Calculations on Mn2Cr(PO4)3 [C2/c, no. 15] with r²SCAN+U yield a cell volume per atom of 12 Å3/atom. Calculations on MgV(CO3)2 [R-3, no. 148] with r²SCAN+U shifted to the HSE06 gap yield an index of refraction at 589 nm for light polarized perpendicular to the c-axis of 1.83 and an index of refraction along c at a wavelength of 589 nm of 1.61. With r²SCAN+U+rVV10, we obtain for Rb2NiHCl6 [C2/m] a formation energy relative to the convex hull of 78 meV/atom and a mass density of 3.13 g/cm3. Calculations on BiSbIn2O6 [R3] with MACE-MPA-0 (machine-learned potential) yield a K0 of 56 GPa.